First-principles data

La₂Pt₂O₇ (space group Fd-3m)
functional: r²SCAN
net magnetic moment per formula unit: 0.00 μB

Ba₃CrSe₅ (space group P6₃/mcm)
functional: r²SCAN
net magnetic moment per formula unit: 0.00 μB

AgCoCrS₃ (space group P3m1)
functional: r²SCAN
net magnetic moment per formula unit: 0.00 μB

ZrPdGe (space group Pnma)
functional: r²SCAN
net magnetic moment per formula unit: 0.00 μB